Simulation summary

Crystal & Space group & Case & Functional & Remark & Result & experiment \\
\hline
Co3PtSe8 & C2/m & - & r2SCAN+rVV10 & - & real dielectric function ε_1(633 nm) 4.7; imaginary part of the relative permittivity at 633 nm 16 & - \\
Zn2Sb2O7 & C2/m & - & r²SCAN & - & hole conductivity effective mass (directional harmonic mean) 2.725 m0 & - \\
YScAlN3 & P3m1 & - & LAK & - & formation energy from the elements -1.60 eV atom⁻¹ & - \\
ST12 Ge & - & - & r²SCAN & - & strong-absorption onset (α = 10 μm⁻¹) 1.343 eV; reflectance (589 nm) 59.37 %; real refractive index (589 nm) 6.150; extinction coefficient at 589 nm 3.070; real refractive index (193 nm) 0.955; extinction coefficient at 193 nm 2.539 & Ge (Fd-3m): refractive index = 4 (rounded) \\
CrSbS4 & C2/m & - & r²SCAN & - & T_MF 241 K; Curie–Weiss temperature -105 K; maximum spin-wave velocity 29 km/s; slowest magnon speed 2.5 km/s & - \\
tetragonal CsAuBr3 perovskite & I4/mmm & - & r2SCAN+rVV10 & - & Cs 5p electron count per atom (filled states) 6.0; normalized first moment of the occupied Cs 5p projected density of states about the VBM -7.52 eV; Au 5d electron count per atom (filled states) 9.4; normalized first moment of the occupied Au 5d projected density of states about the VBM -3.53 eV; Br 4p electron count per atom (filled states) 5.5; normalized first moment of the occupied Br 4p projected density of states about the VBM -2.38 eV & - \\
Li4AlCr3O8 & P2/m & - & r²SCAN & - & T_MF 262 K; Curie–Weiss temperature -312 K; spin wave (SW) bandwidth W_SW 57 meV; maximum spin-wave velocity 16 km/s & - \\
Y5Ir2In4 & Pbam & (110)-oriented surface, outermost layer 2 In, subsurface YIr & r²SCAN & - & work function φ 3.91 eV & - \\
MgCl2·4H2O & Pbcn & - & r2SCAN+rVV10 & - & valence-band separation E_v1 − E_v2 0.00 eV & - \\
Ge7Si25 & P1 & Al-on-Ge substitution (Al_Ge), Wyckoff position 1a (1.0, 0.99, 0.25) & DD-RSH-CAM & - & acceptor ionization energy (0/-) 0.03 eV; (0/-) CTL below the CBM 0.97 eV & - \\
AlB2-type NbB2 & - & - & HSE & - & electronic density of states near the Fermi level (within about 0.4 eV) 0.286 states/eV per atom & - \\
Fe6GaGe & P4/mmm & (001) plane strained biaxially by +1.5% & PBEsol+DMFT & - & largest persistent d-electron local moment in the paramagnet 1.838 Bohr magnetons; max. instantaneous d moment 2.337 Bohr magnetons & - \\
YZn3As3 & Ama2 & - & HSE & - & calculated smallest direct gap 1.52 eV; calculated SOC-corrected band gap 0.73 eV & - \\
Ag3Ge5As2P4 & I-42m & - & r2SCAN with the gap of HSE06, with independent particles & - & extinction coefficient k of the film at 365 nm 2.54; optical constant n of the film at a wavelength of 365 nm 4.01 & - \\
BaAg5(11-21) contact to red lead (100) & - & - & r2SCAN+rVV10 with HSE06 band edges & this method failed a lab check: a barrier's change between two metals on one substrate & n-SBH -0.05 eV; p-SBH 1.79 eV & - \\
GaSbO4 & P2/c & - & AK13 & - & average electron effective mass 0.26 m0 & - \\
Ba2Zn3Al & Cm & - & PBEsol+D3(BJ) & - & electronic density of states near the Fermi level (within about 0.2 eV) 0.702 states/eV per atom & - \\
BaLaGaSe4 & P21/m & - & r2SCAN+rVV10 shifted to the HSE06 gap & - & refractive index in the long-wavelength limit 2.51; high-frequency relative permittivity 6.28; real refractive index (589 nm) 2.69; long-wavelength birefringence 0.050; double refraction for 589 nm light 0.063; direct absorption onset at α = 1 μm⁻¹ 2.92 eV & - \\
FeWCl7 & P1 & - & r2SCAN+D3(BJ) & - & total magnetic moment per atom 0.33 μ_B/atom & - \\
CuInF6 & R-3 & - & r2SCAN and HSE06 & - & frequency of the highest polar LO mode 621 1/cm & - \\
Mg2Cd4AlGa & Amm2 & periodic 1/1 multilayer & PET-OMAD-S (machine-learned potential) & - & volume per atom 20.1 Å3/atom & - \\
Ba2Ge2Te5 & Pna21 & vacant Ge site (Va_Ge), Wyckoff position 4a (0.06, 0.52, 0.36) & r2SCAN+rVV10 with HSE06 band edges & further charges may be stable & ZPL position for electron capture by a center of charge +2 0.84 eV; Franck–Condon shift for electron capture at charge +2 0.53 eV; avg. phonon energy (e⁻ capture at q = +2) 5 meV; HR factor S, lower limit (e⁻ capture, charge state +2) 97.1; classical barrier for nonradiative electron capture in the +2 charge state 0.05 eV & - \\
La4NS3 & Cmmm & - & r²SCAN & - & imaginary part of the interband dielectric function at 3 eV 3.1; imaginary part of the interband dielectric function at 5 eV 3.9 & - \\
Li4Mn3Fe(BO3)4 & P1 & - & r2SCAN+U & - & electric field gradient (EFG) V_zz at iron nuclei 16.6 ×10²¹ V/m²; EFG asymmetry (Fe) 0.18 & - \\